| Crystal | Symmetry | Functional | Result |
|---|---|---|---|
| Ti2Si3C5 | Imm2 | PET-OMat-S (machine-learned potential) | unit cell volume (Z = 2) 231.3 Å³; volume per atom 11.57 Å³ |
| HfCdLi2F8 | I-4 | r2SCAN meta-GGA | unit cell volume (24 atoms) 269.8 Å³ |